DFT results

| formula | space group | case | method | remark | result |
|---|---|---|---|---|---|
| InGaO3 | No. 148 | holes | HSE06 with spin–orbit coupling | - | Seebeck coefficient at 600 K (doping 1e+20 per cm³) 450 μV/K; Seebeck coefficient at 600 K (doping 1e+21 per cm³) 254 μV/K |
| Cu16Se3S5 | No. 1 | - | r²SCAN | - | volume 15.7 Å³ per atom |
| MgHg2S3 | Cmc21 | electrons | HSE06 with spin–orbit coupling | - | Seebeck coefficient at 300 K (doping 1e+18 per cm³) -272 μV/K; Seebeck coefficient at 300 K (doping 1e+19 per cm³) -106 μV/K; Seebeck coefficient at 300 K (doping 1e+20 per cm³) -28 μV/K |
| Ir3Te4Se2 | C2/m | - | r²SCAN | - | electrons per atom (filled shells, Ir 5d) 7.9; band centre from the Fermi level (filled shells, Ir 5d) -3.25 eV; electrons per atom (filled shells, Te 5s) 1.8; band centre from the Fermi level (filled shells, Te 5s) -12.05 eV; electrons per atom (filled shells, Te 5p) 4.0; band centre from the Fermi level (filled shells, Te 5p) -3.94 eV |
| YB | No. 63 | - | r²SCAN | - | superconducting gap 0.12 meV; gap spread 100 %; London penetration depth 52 nm; coherence length 620 nm; Sommerfeld coefficient with phonon enhancement 4.0 mJ/(K² mol of formula units); states of both spins at Fermi level 0.59 per eV per atom |
| Fr2LiGdBr6 | No. 225 | - | r2SCAN+rVV10 | - | magnetisation 0.24 T |
| Sr6Nb2O11 | No. 1 | (001) slab | r2SCAN+rVV10 | perhaps lowered by a distortion | surface energy 1.18 J/m² |
| LaRh4O8 | R-3m | - | r²SCAN | - | colour CIELAB (L*) 56; colour CIELAB (a*) -2; colour CIELAB (b*) -8; colour CIELAB (C*) 8 |